Computed values

monoclinic O19Sr8V6 (C2) | r²SCAN+U | avg. Bader charge (Sr) 1.60 e | avg. Bader charge (V) 2.07 e | avg. Bader charge (O) -1.33 e
monoclinic CsO8PSb2 (C2/m) | DFT (r2SCAN) | incompressibility 84 GPa
hexagonal Mo2Te6W (P-6m2) | r²SCAN+rVV10 | per-atom electron population of the occupied Te(5p) states 4.1 | centre of gravity of the occupied Te 5p states with respect to the top of the valence band -3.12 eV
hexagonal Ag2BiSbSr2 (P-6m2) | r²SCAN+rVV10 | EFG tensor eigenvalue V_zz for Sr 0.32 ×10²¹ V/m² | η_Q(Sr) 0.00 | Sr quadrupolar coupling magnitude 2.32 MHz | highest nuclear quadrupole resonance frequency of strontium 0.387 MHz | EFG tensor eigenvalue V_zz for Bi -27.2 ×10²¹ V/m² | η_Q(Bi) 0.00
cubic Ba4O19Sb6 (I23), H at an interstitial site, at the defect's most favorable μ limit | r²SCAN with HSE06 band edges | formation energy with the Fermi level at midgap -0.94 eV
triclinic C10H24Br6Ga2P2 (P-1) | r²SCAN+rVV10 | energy above the convex hull 3 meV atom⁻¹ | cohesive energy 3.88 eV/atom | theoretical density 2.44 g/cm³
tetragonal AgBiMo2O8 (I-4m2) | DFT (r2SCAN) | CBM effective mass 1.30 m0
defect chalcopyrite Al2CdSe4 (I-4) | r²SCAN+rVV10 | F_vib including zero-point energy at 50 K 34 meV atom⁻¹ | F_vib including zero-point energy at 100 K 30 meV atom⁻¹ | F_vib including zero-point energy at 200 K 10 meV atom⁻¹ | F_vib including zero-point energy at 298 K -21 meV atom⁻¹ | F_vib including zero-point energy at 600 K -156 meV atom⁻¹ | F_vib including zero-point energy at 1000 K -393 meV atom⁻¹
Rh(111) (Fm-3m) deposited on MoS2(0001) (R3m) | r²SCAN+rVV10 | d_min (film–substrate) 2.31 Å | dipole-induced potential shift at the interface 0.19 eV
monoclinic ordered CaBr0.5Cl1.5 (C2/m) | r²SCAN+rVV10 | EFG tensor eigenvalue V_zz for Br -1.43 ×10²¹ V/m² | η_Q(Br) 0.37 | Br quadrupolar coupling magnitude 10.7 MHz | highest nuclear quadrupole resonance frequency of bromine 5.45 MHz
La3Cd2Sn2 (Immm) | hybrid DFT (HSE06) | ΔE_f -0.69 eV/atom
cubic F6HfK2 (Fm-3m) | DFT (r2SCAN) | dE_g/dP 202 meV/GPa | calculated band gap volume deformation potential -3.61 eV | calculated dE_g^dir/d ln V -3.61 eV | bulk modulus B 17.9 GPa